Computed values

Mn3O4 (manganese(II,III) oxide) (space group Fd-3m, #227) / r²SCAN (remark: another spin order may be lower) / magnetic moment per formula unit 13.00 μB
Al4NiCe (space group Cmcm, #63) / GGA-PBE / total spin moment per formula unit 0.00 μB
TaZrSc2N5 (space group C2/m, #12) / r²SCAN / total spin moment 0.00 μB/formula unit
FeLiN (space group Pnma, #62) / r2SCAN+rVV10 / total magnetization per formula unit 0.00 μB
Al2WCo2 (space group I4/mmm, #139) / MVS (remark: another spin order may be lower) / total magnetization per formula unit 4.01 μB
Ru2Co3Al5 (space group P-6m2) / GGA-PBE (remark: another spin order may be lower) / total magnetic moment 1.92 μB/formula unit
Mn4CrC3 (space group Cmcm, #63) / GGA-PBEsol (remark: the magnetic order is undecided) / magnetic moment 0.00 μB per formula unit
Cu4Fe2SiGeS8 (space group Pm) / r2SCAN+rVV10 (remark: another spin order may be lower) / total spin moment 8.0 μB/formula unit
NbSr3NaO6 (space group R-3c, #167) / r2SCAN+rVV10 / net magnetic moment 0.00 μB/formula unit
Cs5As6F (space group P-6m2, #187) / r2SCAN+rVV10 / net moment per formula unit 0.00 μB
Th2Mg14Bi2O21 (space group C2/m, #12) / r2SCAN+U / total magnetic moment 0.00 μB/formula unit
Sr3EuRhO6 (space group R-3c) / r²SCAN / total magnetic moment 0.00 μB per formula unit